Simulation summary

Task: estimate the r2SCAN+rVV10 result for the rubidium sodium gallium chloride RbNaGa2Cl8 (R-3, No. 148).
Answer: conventional cell volume (hexagonal axes) 956.2 Å³ and number of formula units Z 3

Q: What does LDA give for Ga2AlP2As (P3m1)?
A: The conventional cell volume is 125.0 Å³ and the number of atoms in the cell is 6.

Q: What does r²SCAN give for the Ti-Ru-Rh-Al compound TiRuRhAl (F-43m, No. 216)?
A: The conventional cell volume (Z = 4) is 221.1 Å³.

Q: What does r²SCAN give for the lithium zirconium tungsten nitride Li8ZrW6N12 (C2/m, No. 12)?
A: The conventional cell volume (54 atoms) is 499.0 Å³.